Computed values

| compound | space group | method | result |
|---|---|---|---|
| 2H-ScCuO$_2$ | - | PET-OMAD-S (machine-learned potential) | unit cell volume (8 atoms) 100.4 Å³ |
| PbTe$_3$ | P4/mmm, no. 123 | SCAN | conventional cell volume (Z = 1) 131.6 Å³ |
| ZrWN$_2$ | P-6, no. 174 | MS2 | volume of the unit cell 138.9 Å³; number of atoms in the cell 12 |
| willemite-II silicon nitride | I-43d, no. 220 | DFT-r2SCAN | cell volume 267.4 Å³; number of atoms in the cell 28; volume per atom 9.550 Å³ |
| In$_2$Ga$_4$O$_9$ | C2/m, no. 12 | r2SCAN+rVV10 | unit cell volume (Z = 4) 695.4 Å³ |
| VReBr$_6$ | R3, no. 146 | r2SCAN+U | conventional cell volume (hexagonal axes, Z = 3) 706.1 Å³ |
| yttrium niobate | P2/c, no. 13 | DFT-HSE06 | unit-cell volume (Z = 2) 145.8 Å³; volume per atom 12.15 Å³ |
| SiGe | P6$_3$mc, no. 186 | DFT-PBEsol | volume of the conventional unit cell 254.5 Å³; number of formula units Z 6 |
| strontium hafnate | P4/mbm, no. 127 | PET-OMAD-S (machine-learned potential) | volume of the unit cell 134.7 Å³; number of atoms in the cell 10 |
| Pb$_5$Au$_2$O$_8$ | I4/mmm, no. 139 | DFT-r2SCAN | cell volume (Z = 2) 475.8 Å³ |
| Hg$_3$GeS$_2$Se$_2$ | Cmmm, no. 65 | PET-OMat-S (machine-learned potential) | cell volume (16 atoms) 361.9 Å³ |
| galaxite (manganese aluminate) | - | r2SCAN+U | volume of the conventional unit cell (Z = 8) 553.3 Å³; volume per atom 9.880 Å³ |